Simulation summary

LaIrPd in Imma was studied in HSE06, where its enthalpy of formation equals -0.8 eV atom⁻¹.
Within r²SCAN, sodium borohydride in P42/nmc is found to have an enthalpy of formation of -0.4 eV atom⁻¹. In the lab, NaBH4 (Fm-3m) shows a formation enthalpy of -188.6 kJ/mol (298 K).
Within r²SCAN, Zr2NiPd3Al2 in P3m1 is found to have an enthalpy of formation of -0.8 eV atom⁻¹.
Ba2PdAg2 in C2/m was studied in r²SCAN, where its enthalpy of formation equals -0.4 eV atom⁻¹.
BaLa2Ru in R3m was studied in r²SCAN, where its enthalpy of formation equals -0.2 eV atom⁻¹.
Within WC, ScHf3C2O2 in P3m1 (remark: doubtful: it includes the strain energy of another functional's geometry) is found to have an enthalpy of formation of -1.8 eV atom⁻¹.
Within r²SCAN, Sr8PdPt2 in C2/m is found to have an enthalpy of formation of -0.5 eV atom⁻¹.
Within r2SCAN+U, a random solid solution of GdxCa1−xTiO3 (x = 0.25) in Pnma is found to have an enthalpy of formation of -3.5 eV atom⁻¹.
Mg2TiIr5B2 in P4/mbm was studied in r²SCAN, where its enthalpy of formation equals -0.7 eV atom⁻¹.
c-hafnium(IV) nitride was studied in r²SCAN, where its enthalpy of formation equals -1.8 eV atom⁻¹.
UMn2 in Fd-3m was studied in r²SCAN, where its enthalpy of formation equals 0.0 eV atom⁻¹.
Si3Ge2Sn in P3m1 was studied in r²SCAN, where its enthalpy of formation equals 0.1 eV atom⁻¹.
Y7Ru6Sn23 in P-3m1 was studied in r²SCAN, where its enthalpy of formation equals -0.5 eV atom⁻¹.
NbNi4Ir in F-43m was studied in r²SCAN, where its enthalpy of formation equals -0.3 eV atom⁻¹.
ScInPbI6 in P312 was studied in SevenNet-l3i5 (machine-learned potential), where its enthalpy of formation equals -1.0 eV atom⁻¹.
Rb2KCmF6 in P21/c was studied in r²SCAN, where its enthalpy of formation equals -3.4 eV atom⁻¹.